| Crystal | Space group | System | Theory | Remark | Result |
|---|---|---|---|---|---|
| Au1 Ba1 La1 S2 Se1 | Cmcm, orthorhombic | F_Se defect, in the growth that favours it most | r2SCAN+rVV10 with HSE06 band edges | - | ΔEf(q = +1) with the Fermi energy at the VBM 0.70 eV; ΔEf(q = 0) with the Fermi energy at the VBM 2.31 eV; ΔEf(q = -1) with the Fermi energy at the VBM 3.41 eV |
| Cu3 Ga3 Se2 Te4 | C2, monoclinic | Cu_Ga defect, site 4c at 0.21 0.99 0.47, in the growth that favours it most | r2SCAN+rVV10 with HSE06 band edges | - | ΔEf(q = 0) with the Fermi energy at the VBM 1.08 eV; ΔEf(q = -1) with the Fermi energy at the VBM 1.15 eV; ΔEf(q = -2) with the Fermi energy at the VBM 1.46 eV |
| Bi4 P6 Se18 | P-1, triclinic | As_Se defect, site 2i at 0.39 0.83 0.93, in the growth that favours it most | r2SCAN+rVV10 with HSE06 band edges | - | ΔEf(q = +1) with the Fermi energy at the VBM 0.75 eV; ΔEf(q = 0) with the Fermi energy at the VBM 1.33 eV; ΔEf(q = -1) with the Fermi energy at the VBM 2.00 eV |
| Bi1 H1 O6 Se2 | Cc, monoclinic | Va_O defect, site 4a at 0.22 0.33 0.62, in the growth that favours it most | r2SCAN+rVV10 with HSE06 band edges | further charges may be stable | ΔEf(q = +2) with the Fermi energy at the VBM -2.12 eV; ΔEf(q = +1) with the Fermi energy at the VBM -0.65 eV; ΔEf(q = 0) with the Fermi energy at the VBM 1.35 eV |
| Ga1 La2 N3 | C2/c, monoclinic | N_Ga defect, in equilibrium with the phases into which the crystal would decompose | r2SCAN with HSE06 band edges | - | ΔEf(q = +2) with the Fermi energy at the VBM 2.34 eV; ΔEf(q = +1) with the Fermi energy at the VBM 4.13 eV; ΔEf(q = 0) with the Fermi energy at the VBM 4.86 eV |
| Be1 Se4 Zn3 | P-43m, cubic | Ni_Zn defect, in the growth that favours it most | r2SCAN with HSE06 band edges | - | ΔEf(q = +2) with the Fermi energy at the VBM 1.18 eV; ΔEf(q = +1) with the Fermi energy at the VBM 0.29 eV; ΔEf(q = 0) with the Fermi energy at the VBM 0.44 eV; ΔEf(q = -1) with the Fermi energy at the VBM 2.32 eV; ΔEf(q = -2) with the Fermi energy at the VBM 5.72 eV |
| S3 Zr1 | Cmcm, orthorhombic | Br_S defect, site 4c at 0 0.72 0.25, in the growth that favours it most | r2SCAN+rVV10 with HSE06 band edges | - | ΔEf(q = +1) with the Fermi energy at the VBM 0.07 eV; ΔEf(q = -1) with the Fermi energy at the VBM 2.98 eV |
| As2 Ba1 Ga2 | P21/c, monoclinic | P_As defect, site 4e at 0.29 0.11 0.97, in the growth that favours it most | r2SCAN+rVV10 with HSE06 band edges | - | ΔEf(q = +2) with the Fermi energy at the VBM 1.01 eV; ΔEf(q = 0) with the Fermi energy at the VBM 0.04 eV; ΔEf(q = -1) with the Fermi energy at the VBM 1.99 eV; ΔEf(q = -2) with the Fermi energy at the VBM 3.72 eV |
| Br1 O1 Pr1 | P4/nmm, tetragonal | Tb_Pr defect, in the growth that favours it most | r2SCAN+rVV10 with HSE06 band edges | - | ΔEf(q = 0) with the Fermi energy at the VBM 0.18 eV |
| Y2MgSe4 spinel | - | Va_Mg defect, in the growth that favours it most | r2SCAN+rVV10 with HSE06 band edges | - | ΔEf(q = +2) with the Fermi energy at the VBM 1.71 eV; ΔEf(q = -1) with the Fermi energy at the VBM 3.05 eV; ΔEf(q = -2) with the Fermi energy at the VBM 3.62 eV |